Simulation summary

Within r²SCAN, InCuSc2O4 in P-6m2 is found to have a formation energy from the elements of -2.67 eV atom⁻¹. Within HSE, Mg on Al's site next to Zr on Al's site in alpha-Al2O3 in R-3c is found to have an Eb for Mg_Al^0 + Zr_Al^+1 -> (Mg_Al–Zr_Al)^+1 (> 0 is attractive) of 0.26 eV, an Eb for Mg_Al^-1 + Zr_Al^+1 -> (Mg_Al–Zr_Al)^0 (> 0 is attractive) of 0.57 eV, an Eb for Mg_Al^-1 + Zr_Al^0 -> (Mg_Al–Zr_Al)^-1 (> 0 is attractive) of 0.14 eV and an Eb for Mg_Al^-1 + Zr_Al^-1 -> (Mg_Al–Zr_Al)^-2 (> 0 is attractive) of -0.41 eV. Within r²SCAN, Ta3NbGa2C2 in P3m1 is found to have a wavelength of the reflectance dip of 520 nm and a dip reflectivity R_dip of 46 %. Within r2SCAN+U+rVV10, AgCrF6 in P-1 is found to have a C11 of 81.2 GPa, a C12 of 18.7 GPa, a C13 of 37.0 GPa, a C22 of 55.5 GPa, a C23 of 28.9 GPa and a C33 of 75.4 GPa. LaRhGe in I41md was studied in r²SCAN, where its compression modulus equals 102 GPa. Within GW (G0W0@r2SCAN), Ti4Ni4In2BiSb in I-4 (biaxially strained by -1% in the (001) plane) is found to have a theoretical band gap of 0.74 eV. GaP3O9 in Cc was studied in r²SCAN, where its ωLO,max equals 1342 1/cm. Electrons in Sr3CrN3 in P63/m was studied in r2SCAN+SOC (remark: The undoped crystal's own electrons and holes change the coefficient by 10 μV/K or more up to 10²⁰ per cm³ at 300 K, up to 10²¹ at 600 K and up to 10²¹ at 900 K, and the second set's often at heavier doping and lower temperature too. Those values, of which some even have their sign reversed, hang on the overlap, and on giving electrons and holes the same relaxation time. r2SCAN can close a real gap. HSE06 gives these bands no gap), where its Seebeck coefficient (1e+18 cm⁻³ doping, 900 K) equals -8 μV K⁻¹, its Seebeck coefficient (1e+19 cm⁻³ doping, 900 K) equals -8 μV K⁻¹, its Seebeck coefficient (1e+20 cm⁻³ doping, 900 K) equals -7 μV K⁻¹ and its Seebeck coefficient (1e+21 cm⁻³ doping, 900 K) equals 1 μV K⁻¹.